formula  space group  method  unit cell volume [Å³]  number of formula units Z  volume per atom [Å³]
Cu2B2SSe3  P1  MACE-MPA-0+D3(BJ) (machine-learned potential)  259.0  2  16.19